BaFe2O4 [P21] was studied in r2SCAN+U, where its Debye mean of the sound speeds equals 2.77 km/s, its highest sound speed in any direction equals 5.15 km/s, its lowest sound speed in any direction equals 2.11 km/s, its acoustic impedance of a polycrystal equals 22.1 MRayl and its least lattice thermal conductivity at 300 K by Cahill's model equals 0.78 W/(m K).